TaO2 in I41/amd
functional: SevenNet-0 (machine-learned potential)
conventional cell volume (Z = 4): 149.7 Å³

rock-salt BaTe in Fm-3m
functional: PBE+D3(BJ)
conventional cell volume (Z = 4): 337.9 Å³

Pb₂VO₂(SeO₃)₂Cl in P2₁
functional: r2SCAN0
unit-cell volume (28 atoms): 440.7 Å³

cadmium zinc selenide (CdZnSe₂) in Cm
functional: Stillinger-Weber (force field)
unit cell volume: 401.6 Å³
number of formula units Z: 4

HgMgZn₂SeTe₃ in Pm
functional: HSE06 hybrid DFT
cell volume: 240.4 Å³
number of formula units Z: 1
volume per atom: 30.05 Å³

Mn4ZnAl in Cmmm
functional: r2SCAN+rVV10
unit cell volume (Z = 2): 135.1 Å³
volume per atom: 11.26 Å³

Cs₂Pb₂Cl₅F in Amm2
functional: r2SCAN+rVV10
unit cell volume (20 atoms): 637.0 Å³

lanthanum titanium aluminum oxide (La₃TiAl₂O₉) in P4/mmm
functional: PET-OMat-S (machine-learned potential)
cell volume (15 atoms): 172.8 Å³

TaPtS₃Se in P3m1
functional: rVV10
volume of the unit cell (Z = 1): 123.9 Å³

strontium hafnium titanium oxide (Sr₂HfTiO₆) in P4/mmm
functional: DFT (PBE)
cell volume: 132.1 Å³
number of formula units Z: 1
volume per atom: 13.21 Å³

lead mercury oxide (Pb₄HgO₅) in I4/m
functional: DFT (PBEsol)
conventional cell volume (20 atoms): 340.3 Å³
volume per atom: 17.02 Å³

Si₂GeSn in Fmm2
functional: DFT-LDA
unit cell volume (16 atoms): 401.0 Å³

barium palladium antimonide (Ba₂PdSb₂) in C2/m
functional: r2SCAN+rVV10
volume of the unit cell: 669.6 Å³
number of atoms in the cell: 20
volume per atom: 33.48 Å³

Sc₄Zr₂In₂ON in I4/mmm
functional: MS-PBEl
unit cell volume: 360.1 Å³
number of formula units Z: 2
volume per atom: 18.01 Å³

Sr2Cu4Ga3Al in P-4m2
functional: r2SCAN meta-GGA
volume of the unit cell: 188.1 Å³
number of formula units Z: 1

Cr₂CoGa intermetallic in P3m1
functional: r2SCAN meta-GGA
volume of the conventional unit cell (Z = 3): 151.4 Å³

indium gallium phosphide (In₆GaP₇) in R3
functional: DFT (PBEsol)
conventional cell volume (hexagonal axes): 1031 Å³
number of atoms in the cell: 42

gallium aluminum indium oxide (Ga₄Al₃InO₁₂) in R3
functional: MACE-MPA-0 (machine-learned potential)
unit cell volume (hexagonal axes, 60 atoms): 592.3 Å³

ZrAg₂In intermetallic in Fm-3m
functional: r2SCAN+SOC
volume of the conventional unit cell (16 atoms): 308.4 Å³
volume per atom: 19.28 Å³

Ca₃Ag₃PAs₂ in P-6
functional: r2SCAN+D3(BJ)
volume of the unit cell: 183.4 Å³
number of formula units Z: 1
volume per atom: 20.38 Å³

magnesium cadmium zinc antimonide (MgCd₂ZnSb₄) in P2₁
functional: HSE06 hybrid DFT
unit cell volume: 447.0 Å³
number of atoms in the cell: 16

RaCaPd2O6 in P3m1
functional: r2SCAN meta-GGA
unit-cell volume: 150.5 Å³
number of formula units Z: 1

CaMgSe2 in Cmcm
functional: r2SCAN meta-GGA
cell volume (16 atoms): 407.7 Å³
volume per atom: 25.48 Å³

Sr₂MgAg₂ intermetallic in C2/m
functional: r2SCAN meta-GGA
unit cell volume (Z = 4): 597.6 Å³
volume per atom: 29.88 Å³